Computed values

1. diamond cubic Si (space group Fd-3m), Ge on Si's site next to Zn on Si's site: HSE (remark: shallow levels aren't counted) highest stable charge 1 e, lowest stable charge -2 e